Simulation summary

At the PBEsol, harmonic level, the scandium molybdenum oxide Sc2MoO6 in P42/mnm, No. 136 shows a ratio of upper to lower edge frequency of the lowest phonon band gap (PBEsol, 1 if no gap) of 1.02, a harmonic ZPVE at the GGA-PBEsol level of 67.8 meV/atom and a phonon entropy at 298 K calculated with the PBEsol functional of 162.9 J/(mol K).
According to PBEsol, harmonic, KTaO3 in Pm-3m has a ratio of upper to lower edge frequency of the lowest phonon band gap (PBEsol, 1 if no gap) of 1.05, a harmonic ZPVE at the GGA-PBEsol level of 58.1 meV/atom, a phonon entropy at 298 K calculated with the PBEsol functional of 111.0 J/(mol K) and an ω_tilt of the octahedra (PBEsol, negative if imaginary) of 146 1/cm.